DFT results

Compound  Theory  Remark  Minimum thermal conductivity at 300 K (Cahill-Pohl model) [W/m-K]  High-T Cahill-Watson-Pohl minimum thermal conductivity [W/m-K]  Longitudinal wave velocity [km s⁻¹]  Shear sound velocity [km s⁻¹]
amorphous In82Mg18 oxide  r2SCAN+rVV10  a learned potential made the glass  0.92  1.0  5.11  2.56
silicon lithium germanium oxide glass (Li/(Si+Li+Ge) = 0.34, Ge/(Si+Li+Ge) = 0.15)  r2SCAN+rVV10  a learned potential made the glass  1.1  1.2  5.65  3.23
tantalum zirconium yttrium scandium oxide glass (Zr/(Ta+Zr+Y+Sc) = 0.28, Y/(Ta+Zr+Y+Sc) = 0.2, Sc/(Ta+Zr+Y+Sc) = 0.16)  r2SCAN+rVV10  a learned potential made the glass  0.96  1.1  5.19  2.71
Si0.493C0.507:H glass (25 at.% H, mass density 1.793 g cm⁻³)  r2SCAN+rVV10  a learned potential made the glass  1.3  1.6  7.66  4.74
zinc indium silicon oxide glass (In/(Zn+In+Si) = 0.29, Si/(Zn+In+Si) = 0.05)  r2SCAN+rVV10  a learned potential made the glass  0.92  1.0  4.98  2.46
Si0.746N0.254:H glass (33 at.% H, mass density 1.855 g cm⁻³)  r2SCAN+rVV10  a learned potential made the glass  1.0  1.2  6.12  3.62
ZrMgLaON glass (24.7 at.% Zr, 12.5 at.% Mg, 6.1 at.% La, 28.4 at.% O and 28.4 at.% N)  r2SCAN+rVV10  a learned potential made the glass  0.99  1.1  5.81  2.98
silicon yttrium lanthanum oxide glass (Y/(Si+Y+La) = 0.3, La/(Si+Y+La) = 0.17)  r2SCAN+rVV10  a learned potential made the glass  0.93  1.0  5.25  2.76
S-Ge-Si glass (21 at.% Ge and 18 at.% Si, balance S)  r2SCAN+rVV10  a learned potential made the glass; its conductivities tend to be high  0.40  0.42  3.09  1.74
amorphous Sb42As19Se39  r2SCAN+rVV10  a learned potential made the glass; its conductivities tend to be high  0.29  0.30  2.43  1.33
silicon barium phosphorus oxide glass (Ba/(Si+Ba+P) = 0.19, P/(Si+Ba+P) = 0.1)  r2SCAN+rVV10  a learned potential made the glass  0.86  0.95  4.71  2.75
zinc zirconium indium oxide glass (Zr/(Zn+Zr+In) = 0.3, In/(Zn+Zr+In) = 0.28)  r2SCAN+rVV10  a learned potential made the glass  0.96  1.1  5.30  2.66